compound & space group & theory & result \\
\hline
Ca$_2$SeH$_2$ & I4/mmm & HSE06 & volume of the conventional unit cell (10 atoms) 168.6 Å³ \\
Zr$_6$N$_5$O & C2/m & r²SCAN & volume of the unit cell (24 atoms) 290.4 Å³ \\